Crystal & Symmetry & Method & Quasiparticle weight at valence top & Quasiparticle weight at conduction bottom \\
\hline
CuNi$_{3}$O$_{4}$ & Cmmm & GW (G₀W₀@r2SCAN) & 0.68 & 0.62 \\
Ca$_{3}$CrN$_{3}$ & Cmcm & GW (G₀W₀@r2SCAN) & 0.66 & 0.72 \\
Ca3Cu2O5 & Immm & GW (G₀W₀@r2SCAN) & 0.68 & 0.66 \\
CuBS2 & I-42d & GW (G₀W₀@r2SCAN) & 0.74 & 0.80 \\